First-principles data

Task: estimate the HSEsol result for NaGe10MoTe8Se4 [P3m1].
Answer: total magnetic moment 3.00 μB/formula unit

Q: What does HSE06 give for double perovskite InAgCs2F6?
A: The magnetic moment is 0.00 μB/formula unit.

Q: What does PBE give for nickel(II) iodide [C2/m]?
A: The net magnetic moment is 0.00 μB per formula unit.

Q: What does HLE17 give for Ag3Mn3VS8 [R-3m]?
A: The magnetic moment is 13.00 μB per formula unit.

Q: What does r²SCAN give for Zr6Sc3C8 [P3m1] (remark: the magnetic order is undecided)?
A: The total spin moment per formula unit is 0.83 μB.

Task: estimate the r2SCAN+rVV10 result for AgBa2LiPo4 [P-4m2].
Answer: net magnetic moment 0.00 μB/formula unit

Task: estimate the r²SCAN result for Ni4Mn3Sb3 [I-4m2].
Answer: net moment per formula unit 12.48 μB

Task: estimate the r²SCAN result for mercury(II) molybdate [C2/c].
Answer: net moment per formula unit 0.00 μB

Task: estimate the r²SCAN result for MnPd8 [P-1].
Answer: magnetic moment 6.82 μB per formula unit

Q: What does r²SCAN give for Sc4Ni2Sr3Ba2Si2O10 [I4/mmm]?
A: The total magnetic moment is 0.00 μB/formula unit.

Q: What does r²SCAN give for Ba15V32O128As2Se15 [Pm]?
A: The magnetic moment is 0.00 μB/formula unit.

Q: What does PBEsol give for BaPoB2O6 [R-3]?
A: The magnetic moment per formula unit is 0.00 μB.